Calculations on Fe (Fm3̄m, No. 225) with EAM (force field) yield a volume of the unit cell (4 atoms) of 46.88 Å³ and a volume per atom of 11.72 Å³. With r2SCAN+U, we obtain for vacancy-ordered double perovskite Cs₂PbCl₆ a volume of the unit cell (36 atoms) of 1179 Å³. Calculations on Pb3SO6 (Cmcm) with r2SCAN+rVV10 yield a volume of the unit cell (40 atoms) of 690.8 Å³. With DFT-r2SCAN, we obtain for Pt₂NiAgAl₆ (P3m1, No. 156) a volume of the unit cell of 157.0 Å³, a number of atoms in the cell of 10 and a volume per atom of 15.70 Å³. Calculations on Mg₃PtAl₃Ge₂ (P6̄2m, No. 189) with PET-OMAD-S (machine-learned potential) yield a volume of the unit cell of 156.9 Å³ and a number of formula units Z of 1. With DFT-PBEsol, we obtain for BaSiTe₃ (P1̄, No. 2) a volume of the unit cell of 347.3 Å³ and a number of formula units Z of 2. Calculations on CaLaPtCu (Amm2, No. 38) with HSE12s yield a volume of the unit cell of 199.9 Å³, a number of formula units Z of 2 and a volume per atom of 24.99 Å³. With DFT-r2SCAN, we obtain for SrPdGe (P2₁/c, No. 14) a volume of the unit cell (Z = 4) of 282.6 Å³.